First-principles data

formula	space group	method	remark	result
SiGe	Pmma	MS2	-	volume of the conventional unit cell 85.42 Å³; number of atoms in the cell 4
ScInAl2N4	Cmmm	HSE06 hybrid DFT	-	volume of the conventional unit cell (16 atoms) 165.0 Å³
hcp titanium	-	EAM (force field)	-	volume of the conventional unit cell 35.73 Å³; number of atoms in the cell 2
MgAu2SiO4	P-3m1	DFT (PBE)	-	volume of the conventional unit cell 110.5 Å³; number of atoms in the cell 8
Bi2Te3 (bismuth telluride)	R-3m	DFT-LDA	-	volume of the conventional unit cell (hexagonal axes, 15 atoms) 487.1 Å³; volume per atom 32.47 Å³
SrAg3Al2	P6/mmm	MACE-MPA-0 (machine-learned potential)	-	volume of the conventional unit cell 128.6 Å³; number of atoms in the cell 6
TmNi4Ge12	Im-3	DFT (PBE)	-	volume of the conventional unit cell 588.5 Å³; number of formula units Z 2; volume per atom 17.31 Å³
cubic cesium germanium chloride	-	optB88-vdW	-	volume of the conventional unit cell 149.3 Å³; number of formula units Z 1
TiNbCo3Al3	P-4m2	DFT (PBEsol)	-	volume of the conventional unit cell 105.9 Å³; number of atoms in the cell 8
HfRuSi	P-62m	PET-OMat-S (machine-learned potential)	-	volume of the conventional unit cell 141.3 Å³; number of atoms in the cell 9
Ga3AlN3P	R3m	r2SCAN meta-GGA	-	volume of the conventional unit cell (hexagonal axes, 24 atoms) 316.5 Å³
MgCdIn4O8	F-43m	r2SCAN meta-GGA	-	volume of the conventional unit cell (56 atoms) 748.9 Å³
KCa2La2BiFe2TiO12	P-1	r2SCAN meta-GGA	-	volume of the conventional unit cell 572.5 Å³; number of formula units Z 2
RbMnZnAs2	I-4m2	r2SCAN meta-GGA	-	volume of the conventional unit cell 246.3 Å³; number of formula units Z 2; volume per atom 24.63 Å³
La12Co6Sn	Im-3	r2SCAN meta-GGA	-	volume of the conventional unit cell (Z = 2) 1060 Å³
CaAuLiGe2	I-4m2	SG4	-	volume of the conventional unit cell 188.5 Å³; number of formula units Z 2
YNiC2	Amm2	PBE0	-	volume of the conventional unit cell (Z = 2) 96.08 Å³
B2 CoGa	Pm-3m	DFT-LDA	-	volume of the conventional unit cell (Z = 1) 22.24 Å³
CsPaCl14	P1	r2SCAN+rVV10	-	volume of the conventional unit cell 477.6 Å³; number of atoms in the cell 16
MgYNi2Ga2	P-3m1	PET-OMat-S (machine-learned potential)	-	volume of the conventional unit cell (Z = 1) 101.0 Å³
Sr2MoH2	Fmmm	HISS	doubtful	volume of the conventional unit cell 500.0 Å³; number of formula units Z 4
KMn2(CN2)N	P4/mmm	r2SCAN meta-GGA	-	volume of the conventional unit cell (7 atoms) 91.42 Å³; volume per atom 13.06 Å³
ScV2MoC3H	C2/m	r2SCAN meta-GGA	-	volume of the conventional unit cell 324.5 Å³; number of formula units Z 4
Mg3BeC4N8	I222	PET-OMat-S (machine-learned potential)	-	volume of the conventional unit cell 414.8 Å³; number of atoms in the cell 32